According to PBEsol+U, CsTmCoS3 in Cmcm has a maximum zone-center phonon frequency without the nonanalytic correction of 334 cm-1, a wavenumber of the most intense infrared absorption band of 196 cm-1, a strength of the most intense infrared absorption line normalised to the summed strength of all lines of 27 %, an IR intensity of the strongest mode of 481 km/mol per formula unit and a volume-normalized sum of all IR mode intensities of 11.60 km/mol per Å³.
According to r2SCAN+U, rhombohedral SrNi4O8 in R-3m, No. 166 has a maximum zone-center phonon frequency without the nonanalytic correction of 653 cm-1, a strength of the most intense infrared absorption line normalised to the summed strength of all lines of 51 %, an IR intensity of the strongest mode of 3668 km/mol per formula unit, a volume-normalized sum of all IR mode intensities of 43.02 km/mol per Å³ and a wavenumber of the most intense infrared absorption band of 535 cm-1.
According to r2SCAN meta-GGA, LiIn3AlGeSb3 in Cm has a maximum zone-center phonon frequency without the nonanalytic correction of 327 cm-1.